Fe2Pd3Pt4 (C2/m); r2SCAN meta-GGA; ΔE_hull: 16 meV/atom; cohesion energy: 5.15 eV/atom; Fermi-level density of states: 0.71 per eV per atom; bare linear specific-heat coefficient γ_b: 15.12 mJ/(mol K²); crystallographic density D_x: 15.29 g/cm³; ΔE_f with SOC: -0.209 eV/atom